Simulation summary

At the vdW-DF2 level, rock-salt gallium mononitride (space group Fm-3m) shows a unit cell volume (8 atoms) of 86.13 Å³. According to PBE, iron monoxide (space group P4₂/mmc) (remark: not the ground state) has a unit cell volume (4 atoms) of 40.64 Å³.